Calculated properties

| crystal | space group | theory | remark | total magnetic moment [μB per formula unit] |
|---|---|---|---|---|
| La2ZnN2I2 | I-4m2 | r2SCANh | - | 0.00 |
| Ru3Ga | P6_3/mmc | DFT-PBE | - | 0.74 |
| ScFeRh2 | Fm-3m | DFT-r2SCAN | - | 4.58 |
| BaMg2P2 | P-3m1 | r2SCAN+rVV10 | - | 0.00 |
| KMn2H5 | P321 | DFT-r2SCAN | - | 0.00 |
| K3BaNb2As4 | Cm | DFT-r2SCAN | the magnetic order is undecided | 0.00 |
| Hf2MnFe5B2 | P4/mbm | DFT-r2SCAN | - | 10.06 |
| Ca2RhC2 | P-3m1 | DFT-r2SCAN | - | 0.00 |